Q: What does r2SCAN, at 300 K with vibrations give for perovskite OsNaO3?
A: The unit cell volume (20 atoms) is 219.0 Å³.

Q: What does CHGNet 0.3.0 (machine-learned potential) give for magnesium dicarbide (No. 139)?
A: The unit cell volume (6 atoms) is 73.85 Å³.

Q: What does r2SCAN+rVV10 give for LiTlNpCl5 (C2/c)?
A: The unit cell volume is 942.7 Å³ and the number of atoms in the cell is 32.

Q: What does rev-vdW-DF2 give for WReS4 (P-6m2)?
A: The unit cell volume (Z = 1) is 107.0 Å³ and the volume per atom is 17.84 Å³.

Q: What does r2SCAN meta-GGA give for CoBaN3 (No. 63)?
A: The unit cell volume (20 atoms) is 298.2 Å³ and the volume per atom is 14.91 Å³.

Task: estimate the DFT (PBEsol) result for SnGe2Te3 (P21/m).
Answer: unit cell volume 342.2 Å³, number of atoms in the cell 12 and volume per atom 28.52 Å³

Task: estimate the r2SCAN+D4 result for Zn3Hg3SeTe5 (Pmm2).
Answer: unit cell volume 365.3 Å³ and number of formula units Z 1

Q: What does DFT (PBEsol) give for α-calcium difluoride?
A: The unit cell volume (12 atoms) is 159.8 Å³.